r2SCAN run on LuYO2(O2) [Cm] finished: electron density-of-states effective mass = 7.8 m₀, conduction-band effective DOS at room temperature = 5.5e+20 cm⁻³, energy separation to the next conduction band = 0.25 eV, mh* = 2.3 m₀, valence-band density-of-states effective mass = 4.1 m₀, hole effective density of states (Nv) at room temperature = 2.1e+20 cm⁻³
r2SCAN run on Sr2PtInO6 (strontium platinum indium oxide) [P21/c] finished: average Sr Bader charge = 1.63 e, average Pt Bader charge = 1.80 e, average In Bader charge = 1.99 e, average O Bader charge = -1.17 e
r2SCAN+rVV10 with HSE06 band edges run on dysprosium chloride (001)/yttrium scandate (001) (remark: 4f levels left out) finished: VBO (DyCl3 − YScO3) = 0.37 eV, CBO (DyCl3 − YScO3) = -1.15 eV
r2SCAN run on Y6O5F8 [P21/c] finished: ΔE_hull = 13 meV per atom, energy of cohesion = 6.68 eV/atom, density = 5.11 g/cm³
diffusion Monte Carlo on cohesion (with LDA's fixed nodes) run on LiAl(CO3)2 [R-3] finished: E_coh (DMC) = 5.80 eV/atom
r2SCAN run on Ca7Ge3N2 [Cmmm] finished: bulk modulus = 53 GPa
MACE-MPA-0 (machine-learned potential) run on Cd3Hg2S4Se [R3m] (remark: without LO-TO splitting) finished: highest-frequency Γ mode without LO–TO splitting = 265 cm^-1
r2SCAN run on La2Zn17 [R-3m] finished: density of states at the Fermi energy = 0.21 per eV per atom
r2SCAN+rVV10 run on Ga2TeSe2 [Cc] finished: mean Bader atomic volume of gallium = 15.8 Å³, mean Bader atomic volume of tellurium = 38.4 Å³, mean Bader atomic volume of selenium = 33.4 Å³
r2SCAN run on intermetallic Ni3Zn(110) [Pm-3m] finished: work function = 4.4 eV
r2SCAN with HSE06 band edges run on Na2UF8 (sodium uranium fluoride) [I4/mmm], V_Na, Δμ at the growth limit of lowest defect ΔHf finished: formation energy at the VBM for charge state 0 = 2.49 eV, formation energy at the VBM for charge state -1 = 3.91 eV
r2SCAN run on intermetallic Mg3Pd5Cu [I4mm], spin-orbit: if heavy finished: electrical resistivity due to phonon scattering at room temperature in the direction of highest conductivity (r²SCAN plus any spin-orbit coupling correction) = 4.52 μΩ·cm, ratio of worst-direction to best-direction resistivity in r2SCAN, after any SOC correction = 1.15, phonon-limited resistivity at 77 K from the Ziman formula (r2SCAN, including any spin-orbit correction) = 0.88 μΩ·cm, (1/ρ)(dρ/dT) of the phonon-limited resistivity at room temperature in r2SCAN with any SOC correction = 0.354 % per K, Drude scattering time τ at room temperature = 29.3 fs, ħω_p (r²SCAN) = 5.94 eV
LDA run on Ca8Co [Fm-3m], +0.75% uniaxial strain along [110] (remark: doubtful) finished: density of electronic states g(E) within roughly 0.2 eV on either side of the Fermi level = 0.810 states/eV per atom
r2SCAN run on intermetallic Sc2Pt4GaAl [P4/mmm] finished: Sc 3d projected DOS at the Fermi level (states/eV per Sc atom) = 0.42, Pt 5d projected DOS at the Fermi level (states/eV per Pt atom) = 0.30, Ga 4s projected DOS at the Fermi level (states/eV per Ga atom) = 0.093, Ga 4p projected DOS at the Fermi level (states/eV per Ga atom) = 0.33, Al 3p projected DOS at the Fermi level (states/eV per Al atom) = 0.32
HSE12 run on rutile MoO2 [P42/mnm] (remark: doubtful: the cells may differ in a second way, such as a distortion that only some of them made, so their differences needn't come from the stated change) finished: maximum site-projected spin moment = 1.871 μ_B
HSE06 run on amorphous Al2O3, Yb on Al's site (remark: this method failed its lab check; a learned potential made the glass) finished: standard deviation of the (+1/0) charge transition level above the VBM across sites = 0.34 eV, standard deviation of the (0/-1) charge transition level above the VBM across sites = 0.35 eV
r2SCAN+rVV10 run on hexagonal GST-147(10-12) finished: γ_surf = 0.4 J/m^2
r2SCAN run on RbGdO2 (rubidium gadolinium oxide) [R-3m] finished: average phonon frequency of the Rb atoms = 95 cm^-1, average phonon frequency of the Gd atoms = 135 cm^-1, average phonon frequency of the O atoms = 336 cm^-1
r2SCAN run on intermetallic Sr3PdIn3Sn2 [P-62m] finished: Pd 4d orbital occupancy per atom = 9.4, centre of gravity of the occupied Pd 4d states with respect to the Fermi energy = -2.66 eV, In 5s orbital occupancy per atom = 1.3, centre of gravity of the occupied In 5s states with respect to the Fermi energy = -5.38 eV, In 5p orbital occupancy per atom = 2.3, centre of gravity of the occupied In 5p states with respect to the Fermi energy = -2.44 eV
PBEsol run on Ag2InSnSb2 (silver indium tin antimonide) [Cm] finished: calculated electronic band gap = 0.0 eV
r2SCAN run on La3As2Te [P-3m1] finished: ħΩ_p = 3.0 eV, root-mean-square Fermi velocity = 0.62 ×10⁶ m/s, electron–phonon coupling-weighted log-average phonon energy ħω_log = 15 meV, λ-weighted rms phonon frequency √⟨ω²⟩ = 16 meV, product λ⟨ω²⟩ of electron-phonon coupling strength and mean-square phonon energy = 40 meV², λ-weighted median phonon energy = 15 meV
HSE06 run on MgZn2F6 (magnesium zinc fluoride) [P42/mnm], (100) slab, top layer 3 F, then MgZn2, from the bulk band edges finished: surface ionisation energy = 10.7 eV
HSE06+D3(BJ) run on ε-InSe [P-6m2], Be substituting for Se (site 2 of 2), 1 in 16 (remark: doubtful) finished: total spin magnetic moment of the cell = 0.500 μ_B, maximum site-projected spin moment = 0.095 μ_B
HSE06 run on Cs2Cu2Cl2IBr [Amm2], +4.5% [001] uniaxial strain, lateral dimensions fixed finished: minimum optical phonon frequency ω_min at the Γ point (imaginary modes negative) = 34.96 cm^-1